Computed values

## ZrMoMn (space group Imma)
r2SCAN results
formation energy: -0.1 eV per atom

## YSn (space group Cmcm)
r2SCAN results
states at Fermi level with spin-orbit coupling: 0.49 per eV per atom

## Cs$_{3}$InF$_{6}$ (space group I4/mmm)
PBEsol results
remark: doubtful: two programs disagree under PBEsol
refractive index at 193 nm: 1.848

## LiGaCl$_{4}$ (space group P2$_{1}$/c)
r2SCAN results
field gradient Vzz (Li): 0.038 ×10²¹ V/m²
field gradient's asymmetry (Li): 0.54
quadrupole coupling size (Li): 0.037 MHz
highest NQR line (Li): 0.019 MHz
field gradient Vzz (Ga): 2.75 ×10²¹ V/m²
field gradient's asymmetry (Ga): 0.84

## Al0.8125Ga0.1875P/GaAs on GaAs(001)
HSE06+SOC results
electron barrier from the first layer into the second: 0.239 eV
hole barrier from the first layer into the second: -0.788 eV
calculated first layer's gap: 1.853 eV
calculated second layer's gap: 1.304 eV

## Zr$_{2}$NiSi$_{2}$ (space group Immm)
HSE06 results
formation energy: -1.0 eV per atom

## Mg$_{3}$Se$_{2}$S (space group Cc), (101) surface
r2SCAN+rVV10 results
surface energy: 0.7 J/m²

## HoAgTe$_{2}$ (space group P$\bar{4}$2$_{1}$m), valence-band holes
HSE06 results
Seebeck coefficient at 600 K (doping 1e+18 per cm³): 485 μV/K
Seebeck coefficient at 600 K (doping 1e+19 per cm³): 293 μV/K
Seebeck coefficient at 600 K (doping 1e+20 per cm³): 149 μV/K
Seebeck coefficient at 600 K (doping 1e+21 per cm³): 83 μV/K

## Ga$_{4}$Al$_{2}$P$_{3}$As$_{3}$ (space group P$\bar{4}$m2)
rVV10 results
hole mass (harmonic mean over directions): 0.192 m_e

## orthorhombic Ca$_{2}$Si, (101) surface, CaSi-terminated, with Ca beneath, from the bulk band edges
HSE06 results
surface electron affinity: 2.5 eV

## trigonal HfZrTiS6 (space group P312)
BEEF-vdW results
volume: 23 Å³ per atom

## Cu$_{2}$SnSeS$_{2}$ (space group Cmc2$_{1}$), electron carriers
r2SCAN+SOC results
remark: The undoped crystal's own electrons and holes change the coefficient by 10 μV/K or more up to 10¹⁸ per cm³ at 300 K, up to 10¹⁹ at 600 K and up to 10²⁰ at 900 K, and the second set's often at heavier doping and lower temperature too. Those values hang on the gap, and on giving electrons and holes the same relaxation time. r2SCAN usually makes a gap too narrow. HSE06 gives these bands a gap of 0.60 eV
Seebeck coefficient at 300 K (doping 1e+18 per cm³): -70 μV/K
Seebeck coefficient at 300 K (doping 1e+19 per cm³): -62 μV/K
Seebeck coefficient at 300 K (doping 1e+20 per cm³): -66 μV/K

## Li$_{7}$Cu$_{5}$Mn$_{12}$O$_{32}$ (space group P1)
r2SCAN+U results
magnetic moment: 0.6 μB per atom

## TiRuIrAl (space group F$\bar{4}$3m)
r2SCAN results
energy above hull: 0.0 meV/atom
cohesive energy: 6.51 eV/atom
density: 10.98 g/cm³
formation energy with spin-orbit coupling: -1.080 eV/atom

## Ta7Fe6 (space group R-3m), (10-11) surface, ending in Ta over Fe
r2SCAN results
work function: 4.3 eV

## ScAl$_{3}$C$_{3}$ (space group P6$_{3}$/mmc), valence-band holes
HSE06+SOC results
Seebeck coefficient at 600 K (doping 1e+18 per cm³): 500 μV/K
Seebeck coefficient at 600 K (doping 1e+19 per cm³): 307 μV/K
Seebeck coefficient at 600 K (doping 1e+20 per cm³): 131 μV/K

## Ca$_{2}$TiO(PO$_{4}$)$_{2}$ (space group Cc)
r2SCAN results
largest Pockels coefficient: 34.9 pm/V
largest n3r: 248 pm/V
largest n3r over the permittivity along the field: 6.96 pm/V

## Ca$_{2}$TiPt$_{3}$Ge$_{4}$ (space group P$\bar{4}$m2)
r2SCAN results
quadrupole coupling size (Ti): 4.64 MHz
highest NQR line (Ti): 0.995 MHz

## TiFeAs (space group P4/nmm)
r2SCAN results
shear modulus: 69.0 GPa
Young's modulus: 179 GPa
Poisson ratio: 0.30
density: 6.90 g/cm³
hydrostatic bulk modulus: 149 GPa
universal anisotropy index: 0.91

## EuPtAgGe$_{2}$ (space group I$\bar{4}$m2)
SevenNet-0 (machine-learned potential) results
remark: not the ground state
formation energy: -0.6 eV per atom

## Ca$_{3}$Ni$_{6}$GaB$_{2}$ (space group R$\bar{3}$m)
r2SCAN results
plasma frequency: 3.38 eV
rms Fermi velocity: 3.48 ×10⁵ m/s
resistivity times mean free path: 16.5 ×10⁻¹⁶ Ω m²
lowest plasma frequency: 2.74 eV
highest plasma frequency: 4.38 eV
resistivity times mean free path along best axis: 11.1 ×10⁻¹⁶ Ω m²

## TiPtNiZn (space group I-4m2), -0.75% uniaxial strain along [100]
vdW-DF-cx results
remark: doubtful: the average over energy may be far from the value at the Fermi level itself, and can even change the other way
density of states within about 0.2 eV of the Fermi level: 0.590 states/eV per atom

## trirutile NiTa$_{2}$O$_{6}$
HSE06 results
electronic permittivity: 4.81
refractive index: 2.19
birefringence: 0.101
reflectance below the gap: 0.139
electronic polarisability: 13.6 Å³ per formula unit

## hexagonal AlN (11$\bar{2}$0) covered by orthorhombic Ir$_{2}$Si (010)
r2SCAN+rVV10 results
shortest distance across: 1.78 Å
interface dipole: 1.13 eV